Formula, Symmetry, Theory, Remark, Result
orthorhombic Ba-Ca-Sn compound BaCaSn, Pnma, r2SCAN, -, elastic constant (C44) 25.9 GPa; elastic constant (C55) 17.9 GPa; elastic constant (C66) 24.1 GPa
melt-quenched amorphous Zn35.7Si9.5O54.8, -, r2SCAN+rVV10, a learned potential made the glass, Cahill-Pohl minimum thermal conductivity at 300 K 0.95 W/(m K); Cahill-Pohl minimum thermal conductivity at high temperature 1.1 W/(m K); longitudinal speed of sound 5.11 km/s; transverse speed of sound 2.57 km/s